Computed values

[GW (G0W0@HSE06)] CaB2SiS6 [P1]: calculated smallest direct gap = 4.533 eV
[HSE06+D3] C7H5Br2NO2 [P-1], at 3 GPa: calculated smallest direct gap = 3.763 eV
[HSE] Ag2SnTe3 [Cmc21]: calculated smallest direct gap = 0.666 eV
[HSE] ScAl3N4 [P3m1, No. 156], biaxial ε∥ = +1%, (0001) plane: calculated smallest direct gap = 4.291 eV
[HSE] ZrSn3S7Se [P3m1, No. 156]: calculated smallest direct gap = 1.985 eV
[HSE] Y4N2O3 [C2/m, No. 12]: calculated smallest direct gap = 3.194 eV
[HSE] Ag2HgGeSe4 [Pmn21], -1% biaxial strain in the (001) plane: calculated smallest direct gap = 0.611 eV
[HSE12] Sn2ZrPbO6 [P4mm, No. 99]: calculated smallest direct gap = 3.632 eV